Crystal; Space group; Case; Method; Remark; Result
Ag1 Cl3 Mg1; R-3, rhombohedral; (10-11) surface plane, 10.7 Å film; HSEsol; doubtful: it includes the strain energy of another functional's geometry; surface energy σ 0.3 J/m²
As1 Rh1 S4; C2/m, monoclinic; -; r2SCAN+SOC; The undoped crystal's own electrons and holes change the coefficient by 10 μV/K or more up to 10¹⁹ per cm³ at 900 K, and the second set's often at heavier doping and lower temperature too. Those values hang on the gap, and on giving electrons and holes the same relaxation time. r2SCAN usually makes a gap too narrow. HSE06 gives these bands a gap of 1.41 eV; "intrinsic carrier concentration at 600 K 3.9e+16 per cm³; intrinsic carrier concentration at 900 K 1.9e+18 per cm³"
a-SiN1.333; -; substitutional Na impurity at the Si site, mean over sites; r2SCAN meta-GGA; "the same calculation in HSE06 failed its lab check in oxides; a learned potential made the glass"; "(−/2−) charge transition level above the VBM 1.31 eV; (2−/3−) charge transition level above the VBM 1.67 eV; (−/3−) charge transition level above the VBM 1.49 eV"
Cr4 Cu1 Se8 Zn1; F-43m, cubic; -; r2SCAN meta-GGA; -; E_f -0.8 eV/atom